Simulation summary

| formula | symmetry | theory | remark | result |
|---|---|---|---|---|
| C6H8Cu2I2N2 | P-1 | r2SCAN+rVV10 | - | incompressibility K 14.7 GPa |
| MnHgSe$_{2}$ | R3m, No. 160 | TASK | not the ground state | net magnetization 1.25 μB per atom |